Simulation summary

We ran mBEEF on Rh5Sn in Cmmm, no. 65 and found that its cell volume (Z = 2) is 172.6 Å³ and its volume per atom is 14.38 Å³.
We ran HSE06 hybrid DFT on CrFe2Pd2 in I4/mmm (remark: doubtful) and found that its cell volume (Z = 2) is 145.1 Å³.